Calculated properties

Within r2SCAN+rVV10, monoclinic InSbO₃ [P2₁/c] is found to have a formation energy of -1.54 eV/atom.
Within r2SCAN, tetragonal Ba₂Ag₂SeSF₂ [P4mm] is found to have a formation energy of -2.27 eV/atom.
orthorhombic In₅As₃Se₃ [Pmm2] was studied in r2SCAN+rVV10, where its formation energy equals -0.49 eV/atom.
orthorhombic TiTaSi₄ [F222] was studied in r2SCAN, where its formation energy equals -0.49 eV/atom.
Within mBEEF, BaSr2Ca3 [P4/mmm] (remark: doubtful: it includes the strain energy of another functional's geometry) is found to have a formation energy of 0.04 eV/atom.
monoclinic Pt₃S₄Se₂ [C2/m] was studied in rev-vdW-DF2, where its formation energy equals -0.47 eV/atom.
tetragonal Fe₅Co₂Ni [I4/mmm] was studied in PET-OMat-S (machine-learned potential), where its formation energy equals -0.02 eV/atom.
Within HSE06, orthorhombic HfZrFeNi [Amm2] (remark: doubtful: it includes the strain energy of another functional's geometry) is found to have a formation energy of 0.02 eV/atom.